First-principles data

r2SCAN+rVV10 predicts that Hg$_{2}$As$_{3}$Cl in C2/c, monoclinic has a formation energy of -0.28 eV/atom.